First-principles data

Al5 Co2 Ti1 [I4/mmm]
functional: vdW-DF-C09
volume of the unit cell (Z = 2): 219.1 Å³

Li2FeO3 [P21/c]
functional: r2SCAN+U
volume of the unit cell: 201.4 Å³
number of atoms in the cell: 24